compound	symmetry	system	method	remark	result
ScNaTe2	R3m	-	TASK	doubtful	hole conductivity effective mass (directional harmonic mean) 0.374 m_0
Ba6Ge2NF	P21/c	-	r²SCAN+rVV10	-	V/N 31.6 Å^3/atom
BeCd5Te6	R3	-	r²SCAN	-	theoretical energy gap 1.48 eV
AgMnV2O7	C2	for T = 300 K	r²SCAN+U	-	50% quantile of the κL-weighted phonon frequency distribution for a 100 nm grain size 106 cm⁻¹; 90% quantile of the κL-weighted phonon frequency distribution for a 100 nm grain size 445 cm⁻¹
Sr3Al2Si2	Immm	electron transport	HSE06 + SOC	-	Seebeck coefficient α for a doping density of 1e+18/cm³ at 600 K -4 uV/K; Seebeck coefficient α for a doping density of 1e+19/cm³ at 600 K -4 uV/K; Seebeck coefficient α for a doping density of 1e+20/cm³ at 600 K -4 uV/K; Seebeck coefficient α for a doping density of 1e+21/cm³ at 600 K -2 uV/K
Y2Pt2Sn	P4/mbm	-	r²SCAN	-	Pt–Pt nearest-neighbor distance 2.82 Å; shortest Y–Pt bond length 2.86 Å; shortest Pt–Sn bond length 3.04 Å
Na2Zn3(SeO3)4·2H2O	C2/c	-	r²SCAN+rVV10	-	E_f -1.28 eV per atom
In5P3Te3	Cm	-	r²SCANh	-	E_f -0.41 eV per atom